Simulation summary

Formula, Space group, Functional, ρ × λ (worst axis) [×10⁻¹⁶ Ω m²]
YCo2In5, Immm, r²SCAN, 31.4